HSE06+SOC run on M-type lutetium tantalate [C2/c, No. 15], electrons in the conduction band finished: Seebeck coefficient at 300 K (doping 1e+18 per cm³) = -637 μV/K, Seebeck coefficient at 300 K (doping 1e+19 per cm³) = -440 μV/K, Seebeck coefficient at 300 K (doping 1e+20 per cm³) = -252 μV/K, Seebeck coefficient at 300 K (doping 1e+21 per cm³) = -94 μV/K
r2SCAN meta-GGA run on langbeinite-type Rb2Ca2(SO4)3 finished: gap slope with pressure = 136 meV/GPa, calculated gap slope with log volume = -4.64 eV, calculated least direct gap slope with log volume = -4.61 eV, hydrostatic bulk modulus = 34.2 GPa
r2SCAN meta-GGA run on VCoGa2 [Pnma] finished: bulk modulus = 117 GPa
r2SCAN meta-GGA run on YIr3 [R-3m, No. 166], (10-11) surface finished: work function = 3.40 eV